Calculated properties

| formula | symmetry | theory | result |
|---|---|---|---|
| YCoPd2Ga4 | R-3m | r2SCAN meta-GGA | E_above_hull 77 meV atom⁻¹; E_coh per atom 4.12 eV/atom; electronic density of states at the Fermi level N(E_F) 0.36 per eV per atom; γ_band 6.80 mJ/(mol K²); crystal density 8.10 g/cc |
| IrCuGa | P-6m2 | r2SCAN meta-GGA | E_above_hull 108 meV atom⁻¹; E_coh per atom 4.81 eV/atom; electronic density of states at the Fermi level N(E_F) 0.31 per eV per atom; γ_band 2.19 mJ/(mol K²); crystal density 13.61 g/cc; formation energy per atom including spin-orbit coupling -0.183 eV/atom |
| ordered In0.5Al0.5O | P63/mmc | DFT (PBEsol) | lowest zone-centre optic mode frequency (negative when imaginary) 46.68 cm-1; orientation-averaged linear thermal expansion coefficient α_L(300 K) 8.144 ppm/°C; in-plane (⊥ c) coefficient of linear thermal expansion at 300 K 8.267 ppm/°C; α_c at 300 K 7.899 ppm/°C; mean Gruneisen parameter ⟨γ⟩ (300 K) 1.456; isobaric heat capacity at 300 K 38.06 J/(mol K) |
| Ag3S4Sb | I-42m | r2SCAN meta-GGA | isochoric molar heat capacity at 50 K 82.4 J/(mol K); isochoric molar heat capacity at 100 K 130.4 J/(mol K); isochoric molar heat capacity at 200 K 173.6 J/(mol K); isochoric molar heat capacity at 298 K 186.4 J/(mol K); isochoric molar heat capacity at 600 K 196.0 J/(mol K); isochoric molar heat capacity at 1000 K 198.4 J/(mol K) |